DFT results

According to r2SCAN, Zr3Pd4Ge2Si2 in Immm has an unscreened Drude ħω_p of 1.66 eV, a minimum principal-axis bare plasma energy ħω_p,min of 1.04 eV, a lowest-energy plasmon of 17.79 eV, a solar absorptance of an opaque sample of 48 %, a visible light transmittance of a 10 nm film of 23 % and a hyperbolic spectral bandwidth Δ(ħω) of 0.00 eV. According to HSE06, holes trapped by the film itself in a-Si0.4N0.4O0.2 (remark: this method missed its lab check in oxides; a learned potential made the glass) has a 1σ site-to-site variation in the vertical trap level above E_V, charge state change +1 to 0 of 0.43 eV. According to LDA, CuCNO in P63mc has an electron band mass of 0.61 mₑ. At the r²SCAN+U level, Mn2PaNbO8 in P1 shows a 300 K effective density of valence-band states N_V of 2.4e+20 cm^-3, an energy offset ΔE to the next same-spin valence band of 0.21 eV and a ΔE to VB top of opposite spin of 0.03 eV. At the r2SCAN level, Hf2Zr2C3 in C2/m shows a real part of the dielectric function at 633 nm of 4.9 and an imaginary permittivity ε″ at 633 nm of 13. According to r²SCAN+rVV10 with HSE06 band edges, a δ-NbN(100) contact on Si2CN4(100) (remark: this method failed a lab check: a barrier's change between two metals on one substrate) has an electron barrier height of 3.07 eV and a hole barrier height of 2.70 eV. According to r²SCAN+rVV10, Sr2MgBiSb in Cmc21 has an rms vibrational amplitude of strontium along a single axis at T = 298 K of 0.130 Å, an rms vibrational amplitude of magnesium along a single axis at T = 298 K of 0.121 Å, an rms vibrational amplitude of bismuth along a single axis at T = 298 K of 0.128 Å and an rms vibrational amplitude of antimony along a single axis at T = 298 K of 0.103 Å. At the r2SCAN level, Rb2LiLa(BO3)2 in P2_1/c (remark: without LO-TO splitting) shows a highest Γ-point phonon frequency of 1367 1/cm. According to r²SCAN+rVV10, the (311) surface of CdZn2I6 in Fdd2 has a surface energy per unit area of 0.18 J/m^2. At the TASK level, Ag2CrO2 in P-3m1 (moments aligned ↑↑↓) shows a mean density of states in a window of roughly ±0.4 eV centred on E_F of 0.481 states/eV per atom, a spin polarization ratio near the Fermi energy of 19.83 % and a maximum site-projected spin moment of 2.865 Bohr magnetons. According to r2SCAN, the (010) surface of Cs2Cu2TiTe4 in C222 has a surface IP of 1.89 eV. According to HSE06, In17GaAl6O36 in P1 has a theoretical band gap E_g of 3.36 eV.